Simulation summary

According to vdW-DF-cx, Ir3Ga (Cmmm, No. 65) has a unit-cell volume (8 atoms) of 113.8 Å³. According to DFT (r2SCAN), NbMo (Cmm2) has a volume of the unit cell of 200.4 Å³ and a number of formula units Z of 6. At the AM05 level, KIrSe2 (P-3m1, No. 164) shows a unit cell volume (Z = 1) of 91.66 Å³. According to PET-OMat-S (machine-learned potential), Ca3PbSe4 (Pmmm, No. 47) has a cell volume V (8 atoms) of 220.6 Å³. According to PET-OMAD-S (machine-learned potential), Mg3Ga (Pm-3m, No. 221) has a unit cell volume of 80.16 Å³ and a number of atoms in the cell of 4. At the DFT (r2SCAN) level, Ti4Pd2Si3Ge (Amm2, No. 38) shows a volume of the unit cell of 299.2 Å³ and a number of atoms in the cell of 20. At the DFT (r2SCAN) level, Ba2ZnS3 (Pnma) shows a unit cell volume (24 atoms) of 644.6 Å³. At the r2SCAN+rVV10 level, silicon ditelluride (C2/c, No. 15) shows a volume of the conventional unit cell of 1179 Å³ and a number of atoms in the cell of 36. According to EAM (force field), Mg2Cu (Fddd, No. 70) (remark: doubtful: it relaxed to a cell whose proportions differ from the given one's by over 8%) has a conventional cell volume (Z = 16) of 939.7 Å³. At the r2SCAN+rVV10 level, ScPaSe4 (C2/m, No. 12) shows a conventional cell volume (12 atoms) of 337.8 Å³. According to DFT (LDA), RbAgHgS2 (I-4m2, No. 119) has a conventional cell volume (Z = 2) of 230.5 Å³. At the hybrid DFT (HSE06) level, NiAs-type SnCu (P63/mmc, No. 194) shows a conventional cell volume of 75.70 Å³ and a number of formula units Z of 2. According to DFT (PBEsol), NbZr3C4 (Pmmm, No. 47) has a unit-cell volume (8 atoms) of 97.94 Å³. According to DFT (PBE), K4Bi2O5 (Amm2, No. 38) has a conventional cell volume (22 atoms) of 507.5 Å³. According to GFN1-xTB (tight binding), SnSi4Ge5 (R3m, No. 160) has a volume of the unit cell (hexagonal axes) of 719.9 Å³ and a number of formula units Z of 3. At the DFT (PBEsol) level, Sc5IrIn4 (P4/mmm, No. 123) shows a conventional cell volume (10 atoms) of 205.7 Å³. At the DFT (PBEsol) level, Al2Ga2P2AsSb (Pmm2, No. 25) shows a conventional cell volume (8 atoms) of 182.9 Å³ and a volume per atom of 22.86 Å³. According to LAK, B1 zirconium nitride has a unit cell volume (8 atoms) of 98.89 Å³ and a volume per atom of 12.36 Å³. At the AM05 level, CrAl3 (I4/mmm, No. 139) (remark: not the ground state) shows a volume of the unit cell of 111.7 Å³ and a number of formula units Z of 2. At the r2SCAN+rVV10 level, Tl4TeSe3 (C2/c, No. 15) shows a unit cell volume (32 atoms) of 986.6 Å³. According to DFT (LDA), CaMg2P2 (P-3m1) has a unit-cell volume (Z = 1) of 102.3 Å³. According to MACE-MPA-0 (a learned potential that was trained on PBE), at its own relaxed structure and not DFT's, CrB-type HfPt has a unit cell volume (Z = 4) of 151.2 Å³. At the hybrid DFT (HSE06) level, Zr2TiAg3Zn3In3 (Cmm2, No. 35) shows a unit cell volume of 445.8 Å³, a number of atoms in the cell of 24 and a volume per atom of 18.57 Å³. According to DFT (PBEsol), Sr2TiGeO6 (Fm-3m, No. 225) has a cell volume V (40 atoms) of 454.4 Å³ and a volume per atom of 11.36 Å³.